| compound | symmetry | functional | formation enthalpy [eV/atom] |
|---|---|---|---|
| orthorhombic BaCuO2 (barium cuprate) | No. 63 | DFT-r2SCAN | -1.82 |
| rhombohedral GeO39Sr13Ti12 | No. 148 | DFT-r2SCAN | -3.38 |
| PbCu2SiS4 | P3121 | r2SCAN+rVV10 | -0.58 |
| Ru2Ir2B3 | R3m | DFT-r2SCAN | -0.26 |
| monoclinic CNaSY | No. 12 | r2SCAN+rVV10 | -1.18 |
| CuGaAl | P4/nmm | DFT-r2SCAN | -0.12 |
| orthorhombic sodium lithium fluoride NaLi2F3 | No. 71 | PET-MAD-S 1.6+D3(BJ) (machine-learned potential) | -3.12 |
| tetragonal Cd2HgSeTe2 | No. 119 | DFT-PBEsol | -0.33 |